hexagonal titanium(IV) carbide (TiC) (P6_3mc) was studied in PET-OMAD-S (machine-learned potential), where its unit cell volume equals 93.26 Å³, its number of atoms in the cell equals 8 and its volume per atom equals 11.66 Å³.

Ti3Ag (P63/mmc) was studied in SevenNet-l3i5 (machine-learned potential) (remark: doubtful: it relaxed to a cell whose proportions differ from the given one's by over 8%), where its unit cell volume equals 136.7 Å³, its number of formula units Z equals 2 and its volume per atom equals 17.09 Å³.